Computed values

[r2SCAN] cubic scandium iridium silicide (Sc4Ir7Si6) (Im-3m, No. 229), (211)-oriented surface, top layer Si, then 2 Si: E_vac − E_F = 4.84 eV
[r2SCAN+U] rhombohedral magnesium chromium oxide (MgCr4O8) (R-3m, No. 166): volume = 11.0 Å^3/atom
[r2SCAN] orthorhombic titanium platinum tin silicide (Ti3Pt3SnSi2) (Imm2, No. 44): calculated bandgap energy = 1.07 eV
[r2SCAN+rVV10] trigonal Sn2S2SeTe (P3m1, No. 156): volume = 26.1 Å^3/atom
[r2SCAN with HSE06 band edges] BaMo3O10 (P21/c), Mn on Mo's site, site 4e at 0.35 0.63 0.41, in the growth that favours it most (remark: further charges may be stable): defect formation enthalpy with the Fermi energy at midgap = 2.75 eV
[r2SCAN with HSE06 band edges] orthorhombic RbNa2BO3 (Pmmn, No. 59), Be-for-B substitution (remark: further charges may be stable): acceptor ionization energy (0/-1) = 2.22 eV, (0/-1) charge transition level below the CBM = 2.63 eV
[r2SCAN] beta-PrZnPO (R-3m): V_zz at the O nucleus = -1.13 ×10²¹ V/m², EFG asymmetry parameter η at the O site = 0.00, O quadrupolar coupling constant C_Q (absolute value) = 0.702 MHz, highest O NQR frequency = 0.211 MHz
[r2SCAN + SOC] LiInSi2O6 clinopyroxene, conduction electrons: Seebeck coefficient at 900 K and a carrier concentration of 1e+18 cm⁻³ = -541 μV K⁻¹, Seebeck coefficient at 900 K and a carrier concentration of 1e+19 cm⁻³ = -344 μV K⁻¹, Seebeck coefficient at 900 K and a carrier concentration of 1e+20 cm⁻³ = -161 μV K⁻¹